When Ce2NCl2F [Ibam] is calculated with DFT-HSE06, the largest sphere-integrated Ce moment magnitude is 0.94 μB.

When BiPbAgF6 [P-31c, no. 163] is calculated with r²SCAN shifted to the HSE06 gap with spin–orbit coupling, the direct absorption edge (α = 1 μm⁻¹) is 4.51 eV, the calculated onset–gap separation (E_onset − E_gap) is 0.46 eV, the direct absorption edge (α = 10 μm⁻¹) is 4.70 eV, the direct absorption coefficient at 589 nm is 0.00 per μm and the ideal PCE at 0.5 μm absorber thickness (direct transitions only) is 0.0 %.

When Pt3Fe2Nb [P4/mmm, no. 123] is calculated with DFT-r2SCAN, the quadrupole asymmetry parameter for niobium is 0.00, the Vzz at the Fe nucleus is 3.97 ×10²¹ V/m² and the quadrupole asymmetry parameter for iron is 0.00.

When the (010) surface of Y4N2Te3 [C2/m] (6.1 Å film) is calculated with DFT-HSE06, the calculated Eg is 1.3 eV.

When neutral Ti on the Cu site (Ti_{Cu}) in AlCuTi4 [P4/mmm, no. 123] (24-atom cell, from the pure elements) is calculated with MS0 (remark: doubtful: it includes the strain energy of another functional's geometry), the ΔEf is 1.3 eV.

We ran r²SCAN+SOC on PtRu2 [P6_3/mmc, no. 194] and found that its mean atomic volume is 14 Å3/atom.

When Sr2NbN3 [C2/c] is calculated with DFT-r2SCAN, the highest lattice vibrational frequency is 916 cm-1, the zone-center wavenumber νLO of the highest longitudinal mode is 916 cm-1, the first moment of the normalized phonon density of states is 305 cm-1, the equivalent Debye temperature for the first phonon frequency moment is 585 K, the largest phonon band gap is 122 cm-1 and the zero-point energy (ZPE) is 56.8 meV atom⁻¹.

When the (100) surface of Ga2AlN2P [Imm2] (8.5 Å film) is calculated with DFT-r2SCAN, the conduction band minimum below the vacuum level is 3.6 eV.

We ran DFT-HSE06 on CrPaGe2O8 [I-4m2] and found that its largest sphere-integrated Cr moment magnitude is 2.59 μB.

In the lab, CrB (Cmcm) shows a formation enthalpy of -75.3 kJ/mol, or -0.39 eV/atom (298.15 K). When orthorhombic CrB is calculated with DFT-r2SCAN, the formation energy from the elements is -0.4 eV/atom.

We ran DFT-r2SCAN on CuPd4La2Sb3 [P-4m2, no. 115] and found that its Vzz at the La nucleus is -0.42 ×10²¹ V/m², its quadrupole asymmetry parameter for lanthanum is 0.12, its size of the La NMR quadrupolar coupling CQ is 2.11 MHz, its highest nuclear quadrupole resonance frequency of lanthanum is 0.450 MHz, its Vzz at the Cu nucleus is 3.33 ×10²¹ V/m² and its quadrupole asymmetry parameter for copper is 0.00.

We ran DFT-r2SCAN on (SiO2)0.741(Al2O3)0.094(B2O3)0.082(ZrO2)0.082 glass (remark: a learned potential made the glass) and found that its total dielectric constant (electronic + ionic) is 4.533.

When Li6AtBr5 [C2/m, no. 12] is calculated with DFT-r2SCAN, the E_hull is 29 meV atom⁻¹, the mass density is 4.04 g cm⁻³ and the spin-orbit-corrected formation energy per atom is -1.594 eV/atom.

When Rh3AsP [I2_12_12_1, no. 24] is calculated with DFT-PBEsol, the mean atomic volume is 14 Å3/atom.

When Co on Zr's site in monoclinic ZrO2 [P21/c] is calculated with r²SCAN with HSE06 band edges, the zero-phonon transition energy for electron capture by the q = -1 defect is 2.80 eV, the reorganization energy for electron capture by the q = -1 defect is 0.83 eV, the average phonon energy ⟨ħω⟩ for electron trapping at a defect of charge -1 is 69 meV, the lower-bound estimate of the Huang–Rhys parameter S for electron trapping in charge state -1 is 12.0, the classical barrier for nonradiative electron capture in the -1 charge state is 1.17 eV and the Eem (radiative e⁻ capture, initial charge -1) is 1.97 eV.

We ran PET-MAD-S 1.6 (machine-learned potential) on ScGe [Cmcm, no. 63] and found that its lowest optical phonon frequency at Γ (imaginary shown as negative) is 107.2 cm-1.